{"formula": "ordered Mg0.75Zn0.25O", "sg": "Pm-3m, No. 221", "case": "O_{i}", "xc": "r2SCAN with HSE06 band edges", "remark": "further charges may be stable", "zero phonon line (hole capture at charge -2) [eV]": 3.66, "relaxation energy (hole capture at charge -2) [eV]": 1.88, "mean phonon energy (hole capture at charge -2) [meV]": 40, "lower bound on the Huang Rhys factor (hole capture at charge -2)": 46.8, "classical barrier to nonradiative capture (hole capture at charge -2) [eV]": 0.42, "emission peak if radiative (hole capture at charge -2) [eV]": 1.77}
{"formula": "Sc3Au", "sg": "Pm-3n, No. 223", "xc": "DFT-PBEsol", "bulk modulus [GPa]": 81}
{"formula": "Zr3Ni2Si3", "sg": "Cmcm, No. 63", "xc": "DFT-r2SCAN", "nearest neighbours (Ni–Si) [Å]": 2.28, "nearest neighbours (Zr–Si) [Å]": 2.73}
{"formula": "ScMnRuSi2", "sg": "I-4m2, No. 119", "xc": "DFT-r2SCAN", "quadrupole coupling size (Mn) [MHz]": 27.2, "highest NQR line (Mn) [MHz]": 8.16, "field gradient Vzz (Ru) [×10²¹ V/m²]": 3.96, "field gradient's asymmetry (Ru)": 0.00, "quadrupole coupling size (Ru) [MHz]": 44.0, "highest NQR line (Ru) [MHz]": 13.2}
{"formula": "TaRuSb", "sg": "F-43m, No. 216", "case": "electron transport", "xc": "r2SCAN with spin–orbit coupling", "remark": "The undoped crystal's own electrons and holes change the coefficient by 10 μV/K or more up to 10¹⁸ per cm³ at 900 K, and the second set's often at heavier doping and lower temperature too. Those values hang on the gap, and on giving electrons and holes the same relaxation time. HSE06 gives these bands a gap of 1.27 eV", "Seebeck coefficient at 600 K (doping 1e+18 per cm³) [μV/K]": -543, "Seebeck coefficient at 600 K (doping 1e+19 per cm³) [μV/K]": -347, "Seebeck coefficient at 600 K (doping 1e+20 per cm³) [μV/K]": -166, "Seebeck coefficient at 600 K (doping 1e+21 per cm³) [μV/K]": -75}
{"formula": "Cu2ZnSnSe3Te", "sg": "Cm, No. 8", "case": "-2.4% biaxial strain in the (001) plane", "xc": "DFT-PBEsol", "density of states within about 0.2 eV of the Fermi level [states/eV per atom]": 0.083, "energy relative to the unstrained cell [meV/atom]": 6.076, "mean in-plane stress, positive in tension [GPa]": -1.726}
{"formula": "Pd6NiBi", "sg": "P4/mmm, No. 123", "xc": "DFT (LDA)", "volume [Å³ per atom]": 14.8}
{"formula": "Cs2Mn(SO4)F3", "sg": "P2_1/c, No. 14", "xc": "r2SCAN+U", "net moment [μB per atom]": 0.00}